* Nb2Au3 (I4/mmm): r²SCAN+rVV10 volume of the unit cell (Z = 2) 172.3 Å³, volume per atom 17.23 Å³